Compound	Symmetry	Method	Energy separation between the two highest valence bands [eV]
CsRbSn2As2	P3m1	r2SCAN+rVV10	0.83
Ag3BS3	C2/c	r2SCAN	0.00
NaVCl2F4	C2/m, No. 12	r2SCAN	0.00
Sr5Ga2P6	Pbam, No. 55	r2SCAN+rVV10	0.00
Li2UO4	Pnma	r2SCAN	0.00
BaCd(SO4)2	C2/m, No. 12	r2SCAN	0.04
CaGa6Se10	C2, No. 5	r2SCAN+rVV10	0.06
rubidium tetrathioarsenate (Rb3AsS4)	I-43m, No. 217	r2SCAN+rVV10	0.00